formula & symmetry & method & result \\
\hline
BrPoSc & Pmmn & HSE06+D3 & unit cell volume 190.2 Å³; number of formula units Z 2 \\
Be2BiP3Sn2 & P1 & HSE06 & unit cell volume (8 atoms) 175.7 Å³ \\
In2Ni4Sn & R-3m & PBEsol & unit cell volume (hexagonal axes, Z = 3) 321.0 Å³ \\
bismuthinite (Bi2S3) & Pnma & rVV10 & unit cell volume 519.9 Å³; number of formula units Z 4; volume per atom 25.99 Å³ \\
MgNb2O5 & Cmcm & r2SCAN & unit cell volume 396.8 Å³; number of atoms in the cell 32; volume per atom 12.40 Å³ \\
Co2CuO4 & I4_1/amd & r2SCAN+U & unit cell volume (Z = 4) 257.0 Å³ \\
CdHgTe2 & P-4m2 & Stillinger-Weber (force field) & unit cell volume 135.4 Å³; number of formula units Z 1 \\
Ca6O8Pt & Fm-3m & r2SCAN & unit cell volume (Z = 4) 842.4 Å³ \\
Cu2In & I4/mmm & r2SCAN+SOC & unit cell volume (6 atoms) 88.35 Å³; volume per atom 14.72 Å³ \\
Al2GaO6Sc & R3 & SevenNet-l3i5 (machine-learned potential) & unit cell volume (hexagonal axes) 295.3 Å³; number of atoms in the cell 30 \\
Rh3Si & I4/mcm & PET-OMAD-S (machine-learned potential) & unit cell volume 209.7 Å³; number of atoms in the cell 16 \\
MoN2Ti & P-6m2 & rSCAN & unit cell volume (Z = 1) 39.31 Å³ \\
AgHg2SScSe3 & Cm & HSE06 & unit cell volume (16 atoms) 443.8 Å³ \\
Hg2Zn2Se3Te & P-4m2 & HSE06 & unit cell volume 220.0 Å³; number of formula units Z 1 \\
H3O5V2 & Cm & r2SCAN+U+rVV10 & unit cell volume (Z = 2) 170.4 Å³; volume per atom 8.520 Å³ \\
B2 CoFe & Pm-3m & PBEsol & unit cell volume 21.91 Å³; number of atoms in the cell 2; volume per atom 10.95 Å³ \\